Laboratory data

Q: What unit cell volume has been measured for Tl2Mo9S11 (R-3, hexagonal axes, 132 atoms per cell)?
A: 2649 Å³.

Task: give the experimental result for Th3Ge2 (Th3Si2 type, P4/mbm, 10 atoms per cell).
Answer: unit cell volume 265.1 Å³